compound, symmetry, theory, result
Ba5TeSe4, Immm, r2SCAN+rVV10, unit cell volume 749.8 Å³; number of formula units Z 2
SrSnO, C2/m, DFT (r2SCAN), unit cell volume (Z = 48) 3344 Å³
Hf5ZrGa2O2, Amm2, SOGGA, unit cell volume 317.3 Å³; number of formula units Z 2
half-Heusler HfPdSn, -, optB88-vdW, unit cell volume 260.5 Å³; number of formula units Z 4
tetragonal La2ZrO2, "I4/mmm, No. 139", r2SCAN+SOC, unit cell volume (10 atoms) 258.7 Å³
trigonal SnGe7Pb4, "P3m1, No. 156", DFT (PBEsol), unit cell volume 353.1 Å³; number of atoms in the cell 12
tetragonal LiIn3Sb2Te2, "P-4m2, No. 115", SCAN+rVV10, unit cell volume 267.6 Å³; number of formula units Z 1
AuAlCl4, R-3m, PBE+D3(BJ), unit cell volume (hexagonal axes) 380.7 Å³; number of formula units Z 3; volume per atom 21.15 Å³